Simulation summary

With DFT-r2SCAN, we obtain for tetragonal Mg1 Sn2 in I4₁/amd, No. 141 a density of states at the Fermi level with spin-orbit coupling of 0.45 per eV per atom.